First-principles data

Formula  Symmetry  Case  Theory  Result
L12 ZnCu3  -  spin-orbit: if heavy  DFT-r2SCAN  resistivity at 300 K of a square wire 8 nm wide in r2SCAN, with any correction for spin-orbit coupling 11.4 μΩ cm
Pd4Si  Cmmm  -  DFT-r2SCAN  resistivity at 300 K of a square wire 8 nm wide in r2SCAN, with any correction for spin-orbit coupling 17.3 μΩ cm; Drude lifetime of the electrons at 300 K in r2SCAN, with any correction for spin-orbit coupling 23.5 fs; phonon-limited resistivity at 77 K by Ziman's formula in r2SCAN, with any correction for spin-orbit coupling 1.18 μΩ cm; plasma energy in r2SCAN, with any correction for spin-orbit coupling 5.42 eV; rise of the phonon-limited resistivity with temperature at 300 K in r2SCAN, with any correction for spin-orbit coupling 0.362 % per K; ratio of the highest to the lowest resistivity by direction 1.67
tetragonal Sc4GeSe3  I4/mmm  -  DFT-r2SCAN  resistivity at 300 K of a square wire 8 nm wide in r2SCAN, with any correction for spin-orbit coupling 34.5 μΩ cm; Drude lifetime of the electrons at 300 K in r2SCAN, with any correction for spin-orbit coupling 11.4 fs; phonon-limited resistivity at 77 K by Ziman's formula in r2SCAN, with any correction for spin-orbit coupling 3.08 μΩ cm; plasma energy in r2SCAN, with any correction for spin-orbit coupling 4.22 eV; rise of the phonon-limited resistivity with temperature at 300 K in r2SCAN, with any correction for spin-orbit coupling 0.372 % per K; ratio of the highest to the lowest resistivity by direction in r2SCAN, with any correction for spin-orbit coupling 1.33
NiAl2  Fm-3m  spin-orbit: if heavy  DFT-r2SCAN  resistivity at 300 K of a square wire 8 nm wide in r2SCAN, with any correction for spin-orbit coupling 14.2 μΩ cm
tetragonal Cu8As  I4/mmm  -  DFT-r2SCAN  resistivity at 300 K of a square wire 8 nm wide in r2SCAN, with any correction for spin-orbit coupling 17.7 μΩ cm; Drude lifetime of the electrons at 300 K in r2SCAN, with any correction for spin-orbit coupling 12.9 fs; phonon-limited resistivity at 77 K by Ziman's formula 1.67 μΩ cm; plasma energy in r2SCAN, with any correction for spin-orbit coupling 6.27 eV; rise of the phonon-limited resistivity with temperature at 300 K in r2SCAN, with any correction for spin-orbit coupling 0.355 % per K; ratio of the highest to the lowest resistivity by direction in r2SCAN, with any correction for spin-orbit coupling 1.18